Pm-3m ErMg(110) on C2/m BiSe2(100) / r2SCAN+rVV10 (remark: this method failed a lab check: work of separation) / work of separation: 2.52 J/m²
HfCuGa2 (Cmcm), at 2 GPa / GGA-PBEsol / volume: 15 Å³ per atom
Sr2TiO9P2 (Cc), titanium-site vacancy / r2SCAN with HSE06 band edges / unpaired electrons (charge +4): 0.00 / unpaired electrons (charge +3): 1 / unpaired electrons (charge +1): 1 / unpaired electrons (charge -1): 1 / unpaired electrons (charge -2): 0.00
Ir5WNb4 (P4/mmm) / r²SCAN / calculated band gap with spin-orbit coupling: 0.00 eV
FeZnLa2O6 (R-3), at 300 K / r2SCAN+U / lattice thermal conductivity: 1.8 W/(m K) / isotopically pure lattice thermal conductivity: 1.8 W/(m K) / lattice thermal conductivity in 100 nm grains: 1.8 W/(m K) / lattice thermal diffusivity: 0.63 mm²/s / isochoric heat capacity: 2.90 MJ/(m³ K) / heat capacity weighted anharmonic linewidth percent of frequency: 7.1
cubic Sc2O3 (Ia-3), defect pair of a hydrogen interstitial and a substitutional magnesium impurity at the scandium site / r²SCAN / metastable transition level above valence band (-1/-2): 1.73 eV
ScCuNa2F7 (Pnma), at 300 K / r²SCAN / lattice thermal conductivity: 1.4 W/(m K) / isotopically pure lattice thermal conductivity: 1.4 W/(m K) / lattice thermal conductivity in 100 nm grains: 1.3 W/(m K) / lattice thermal diffusivity: 0.49 mm²/s / isochoric heat capacity: 2.86 MJ/(m³ K) / heat capacity weighted anharmonic linewidth percent of frequency: 7.8
HgPdTl2F6 (C2/m) / mBEEF (remark: doubtful) / hole mass (harmonic mean over directions): 1.525 m_e
ZrTaCr2C4 (P2/m) / r²SCAN (remark: not the ground state) / density of states within about 0.2 eV of the Fermi level: 0.346 states/eV per atom / spin polarisation near the Fermi level: 56.59 % / shear modulus (Hill average): 181.9 GPa / Young's modulus (Hill average): 439.1 GPa / largest spin moment on one atom: 2.314 μB / Poisson's ratio (Hill average): 0.207
La2CoNi (P-3m1), 1 + 1 superlattice / GGA-PBEsol / volume: 22 Å³ per atom
LaFe2Si (R-3m), (11-20) surface, 4.0 Å film / optPBE-vdW (remark: doubtful: it includes the strain energy of another functional's geometry) / surface energy: 1.6 J/m²
Y2Se2S (Cmcm), electrons / HSE06 + SOC / Seebeck coefficient at 300 K (doping 1e+18 per cm³): -420 μV/K / Seebeck coefficient at 300 K (doping 1e+19 per cm³): -228 μV/K / Seebeck coefficient at 300 K (doping 1e+20 per cm³): -76 μV/K
baddeleyite-type TaON, substitutional fluorine impurity at the oxygen site, in the growth that favours it most / r2SCAN with HSE06 band edges (remark: further charges may be stable) / formation energy with Fermi level in mid gap: -0.85 eV
CuGe2SSe2 (P3m1) / HSE / calculated band gap: 0.0 eV
InRhSc2 (P4/mmm) / r²SCAN / volume: 20 Å³ per atom
InAlN2 (R3m), As substituting for N (next to 1 Al and 3 In), 1 in 16 / WC (remark: doubtful: it includes the strain energy of another functional's geometry) / substitution energy: 4.1 eV
ThNBr (P4/nmm), thorium self-interstitial / r2SCAN+rVV10 with HSE06 band edges / zero phonon line (electron capture at charge +4): 2.34 eV / relaxation energy (electron capture at charge +4): 0.45 eV / mean phonon energy (electron capture at charge +4): 44 meV / lower bound on the Huang Rhys factor (electron capture at charge +4): 10.1 / classical barrier to nonradiative capture (electron capture at charge +4): 2.00 eV / emission peak if radiative (electron capture at charge +4): 1.89 eV
FeRhIrZn (F-43m), 193Ir Mössbauer spectrum / r²SCAN / isomer shift against Ir metal (Ir): -0.43 mm/s / quadrupole splitting (Ir): 0.00 mm/s
cubic perovskite MgCsF3, (110) surface plane / r²SCAN / surface energy: 0.5 J/m²
HfMgY2 (P4/mmm) / r²SCAN / elastic constant (C11): 94.6 GPa / elastic constant (C12): 11.2 GPa / elastic constant (C13): 41.7 GPa / elastic constant (C33): 73.7 GPa / elastic constant (C44): 49.3 GPa / elastic constant (C66): 24.7 GPa
Mo3W4Ta (Pmmm) / r²SCAN / mean Bader basin volume (Ta): 14.2 Å³ / mean Bader basin volume (W): 17.1 Å³ / mean Bader basin volume (Mo): 15.2 Å³
AlAs0.875Sb0.125/Si0.03125Ge0.96875, (110) orientation, at the in-plane lattice constant of Ge / HSE06 + SOC / hole barrier from the first layer into the second: -0.941 eV / calculated first layer's gap: 1.596 eV / calculated second layer's gap: 0.724 eV
MnAgCsBr4 (P21/m) / r2SCAN+U+rVV10 / volume: 32 Å³ per atom
VGaF6 (R-3), at 300 K / r2SCAN+U / lattice thermal conductivity: 9.8 W/(m K) / isotopically pure lattice thermal conductivity: 9.8 W/(m K) / lattice thermal conductivity in 100 nm grains: 7.3 W/(m K) / lattice thermal diffusivity: 3.5 mm²/s / isochoric heat capacity: 2.81 MJ/(m³ K) / heat capacity weighted anharmonic linewidth percent of frequency: 2.2